First-principles data

## Br<sub>6</sub>NaScSn (space group P-31c)
r²SCAN+rVV10 results
avg. Bader vol. (Na): 9.1 Å3
avg. Bader vol. (Sc): 10.4 Å3
avg. Bader vol. (Sn): 23.7 Å3
avg. Bader vol. (Br): 38.1 Å3

## AgGeLi<sub>2</sub> (space group R-3m)
r²SCAN results
avg. Bader vol. (Li): 3.6 Å3
avg. Bader vol. (Ag): 26.0 Å3
avg. Bader vol. (Ge): 27.6 Å3